- K2Hg(TeO3)2 (P-1): r2SCAN V/N 18.3 Å³/atom
- TaMoMn4 (P63mc), no spin: r2SCAN V/N 12.5 Å³/atom
- Y$_2$CuZnAs$_2$O$_2$ (#115), (110) biaxial strain, ε = +2.4%: HSE06 V/N 17.5 Å³/atom
- MgCdZn$_2$O$_4$ (#119), (001) biaxial strain, ε = +3%: r2SCAN V/N 11.0 Å³/atom